Simulation summary

WTa2 (P-1, no. 2) by EAM (force field) => unit cell volume 103.0 Å³, number of formula units Z 2, volume per atom 17.17 Å³
CdTiAl2 (P4/mmm) by rev-vdW-DF2 => unit cell volume (Z = 1) 67.47 Å³